{"compound": "Ca₂SnO₄", "space_group": "Pbca, No. 61", "system": "temperature: 300", "method": "HSE", "lattice thermal conductivity along the most conductive direction at 300 K from the Boltzmann transport equation with HSE06 [W/m·K]": 6.43, "isotopically pure mean κ_L at 300 K (HSE06, BTE) [W/m·K]": 6.26, "fraction of the scattering of heat-carrying phonons arising from four-phonon (4ph) processes in an HSE06 Boltzmann transport calculation at 300 K [%]": 6.2, "phonon mean free path at 50% cumulative lattice thermal conductivity at 300 K (BTE, HSE06) [nm]": 32.9, "HSE06 lattice thermal conductivity in the a direction at 300 K from the phonon BTE [W/m·K]": 6.43, "κ_lat along the b axis at 300 K from the phonon Boltzmann equation in HSE06 [W/m·K]": 6.19}
{"compound": "CuBe₄CoO₆", "space_group": "P3̄m1, No. 164", "system": "temperature: 300", "method": "HSE", "lattice thermal conductivity along the most conductive direction at 300 K from the Boltzmann transport equation with HSE06 [W/m·K]": 169.67, "isotopically pure mean κ_L at 300 K (HSE06, BTE) [W/m·K]": 132.92, "fraction of the scattering of heat-carrying phonons arising from four-phonon (4ph) processes in an HSE06 Boltzmann transport calculation at 300 K [%]": 4.0, "phonon mean free path at 50% cumulative lattice thermal conductivity at 300 K (BTE, HSE06) [nm]": 75.5, "HSE06 lattice thermal conductivity in the a direction at 300 K from the phonon BTE [W/m·K]": 169.67, "κ_lat along the b axis at 300 K from the phonon Boltzmann equation in HSE06 [W/m·K]": 169.67}